formula  symmetry  functional  result
Ba<sub>2</sub>O<sub>7</sub>SrZr<sub>2</sub>  I4/mmm  r2SCAN  mean Bader atomic volume of barium 24.2 Å^3; mean Bader atomic volume of strontium 17.5 Å^3; mean Bader atomic volume of zirconium 9.7 Å^3; mean Bader atomic volume of oxygen 14.9 Å^3
CaGaGe3  P21/m  r2SCAN  mean Bader atomic volume of calcium 14.4 Å^3; mean Bader atomic volume of gallium 19.5 Å^3; mean Bader atomic volume of germanium 26.4 Å^3
PtZnAl  Cmcm  r2SCAN  mean Bader atomic volume of platinum 26.2 Å^3; mean Bader atomic volume of zinc 11.9 Å^3; mean Bader atomic volume of aluminum 6.5 Å^3
In<sub>5</sub>SnY<sub>6</sub>  Immm  r2SCAN  mean Bader atomic volume of yttrium 18.6 Å^3; mean Bader atomic volume of indium 34.1 Å^3; mean Bader atomic volume of tin 36.8 Å^3
PdPtAu  C2/m  r2SCAN  mean Bader atomic volume of palladium 14.5 Å^3; mean Bader atomic volume of platinum 16.5 Å^3; mean Bader atomic volume of gold 16.6 Å^3
Zr5TaRu4  P4/mmm  r2SCAN  mean Bader atomic volume of zirconium 13.6 Å^3; mean Bader atomic volume of tantalum 23.9 Å^3; mean Bader atomic volume of ruthenium 21.8 Å^3
Y2Rh4In3  Cmce  r2SCAN  mean Bader atomic volume of yttrium 15.8 Å^3; mean Bader atomic volume of rhodium 21.6 Å^3; mean Bader atomic volume of indium 19.1 Å^3
Na2RhH2F8  C2/m  r2SCAN  mean Bader atomic volume of sodium 8.1 Å^3; mean Bader atomic volume of rhodium 10.6 Å^3; mean Bader atomic volume of hydrogen 0.9 Å^3; mean Bader atomic volume of fluorine 14.7 Å^3
AlCu<sub>8</sub>Zn<sub>2</sub>  Immm  r2SCAN  mean Bader atomic volume of copper 13.2 Å^3; mean Bader atomic volume of zinc 13.7 Å^3; mean Bader atomic volume of aluminum 6.5 Å^3
AuBPd<sub>3</sub>  Pm-3m  r2SCAN  mean Bader atomic volume of palladium 15.4 Å^3; mean Bader atomic volume of gold 19.6 Å^3; mean Bader atomic volume of boron 6.3 Å^3
Cl<sub>2</sub>FKMg  P4/mmm  r2SCAN  mean Bader atomic volume of potassium 19.8 Å^3; mean Bader atomic volume of magnesium 5.2 Å^3; mean Bader atomic volume of chlorine 29.9 Å^3; mean Bader atomic volume of fluorine 16.4 Å^3
BCuLa<sub>2</sub>Pt<sub>6</sub>  R-3m  r2SCAN  mean Bader atomic volume of lanthanum 20.0 Å^3; mean Bader atomic volume of platinum 20.8 Å^3; mean Bader atomic volume of copper 12.5 Å^3; mean Bader atomic volume of boron 5.3 Å^3
Hf3MnPt12  P4/mmm  r2SCAN  mean Bader atomic volume of hafnium 11.3 Å^3; mean Bader atomic volume of manganese 10.0 Å^3; mean Bader atomic volume of platinum 17.4 Å^3
Ba<sub>3</sub>In<sub>2</sub>Pd<sub>4</sub>  C2/m  r2SCAN  mean Bader atomic volume of barium 28.9 Å^3; mean Bader atomic volume of palladium 26.6 Å^3; mean Bader atomic volume of indium 26.8 Å^3
BaGa<sub>4</sub>Pt<sub>2</sub>Rh  R-3m  r2SCAN  mean Bader atomic volume of barium 28.5 Å^3; mean Bader atomic volume of rhodium 15.9 Å^3; mean Bader atomic volume of platinum 23.7 Å^3; mean Bader atomic volume of gallium 15.4 Å^3
C<sub>2</sub>La<sub>6</sub>NO<sub>3</sub>  C2/m  r2SCAN  mean Bader atomic volume of lanthanum 20.7 Å^3; mean Bader atomic volume of carbon 19.3 Å^3; mean Bader atomic volume of oxygen 15.0 Å^3; mean Bader atomic volume of nitrogen 16.8 Å^3
Al<sub>2</sub>LaMg<sub>2</sub>  I4/mmm  r2SCAN  mean Bader atomic volume of lanthanum 26.2 Å^3; mean Bader atomic volume of magnesium 8.5 Å^3; mean Bader atomic volume of aluminum 39.0 Å^3
Y2CoAuC  P4/mmm  r2SCAN  mean Bader atomic volume of yttrium 14.9 Å^3; mean Bader atomic volume of cobalt 16.5 Å^3; mean Bader atomic volume of gold 30.8 Å^3; mean Bader atomic volume of carbon 13.8 Å^3
LiSrN  Pnma  r2SCAN  mean Bader atomic volume of lithium 3.5 Å^3; mean Bader atomic volume of strontium 20.6 Å^3; mean Bader atomic volume of nitrogen 25.5 Å^3
Ag<sub>4</sub>Au<sub>7</sub>Zn  P-1  r2SCAN  mean Bader atomic volume of silver 16.3 Å^3; mean Bader atomic volume of gold 19.5 Å^3; mean Bader atomic volume of zinc 12.2 Å^3
NaP<sub>2</sub>Po  P2<sub>1</sub>/m  r2SCAN+rVV10  mean Bader atomic volume of sodium 10.7 Å^3; mean Bader atomic volume of phosphorus 22.7 Å^3; mean Bader atomic volume of polonium 48.3 Å^3
CaAgPdF6  C2/c  r2SCAN  mean Bader atomic volume of silver 19.5 Å^3; mean Bader atomic volume of calcium 12.3 Å^3; mean Bader atomic volume of palladium 12.9 Å^3; mean Bader atomic volume of fluorine 15.1 Å^3
Mn<sub>3</sub>Si<sub>4</sub>Ti<sub>2</sub>  Cmce  r2SCAN  mean Bader atomic volume of titanium 10.3 Å^3; mean Bader atomic volume of manganese 12.5 Å^3; mean Bader atomic volume of silicon 15.3 Å^3
BaBr<sub>6</sub>CaNa<sub>2</sub>  R3  r2SCAN+rVV10  mean Bader atomic volume of sodium 9.5 Å^3; mean Bader atomic volume of barium 28.8 Å^3; mean Bader atomic volume of calcium 14.2 Å^3; mean Bader atomic volume of bromine 43.4 Å^3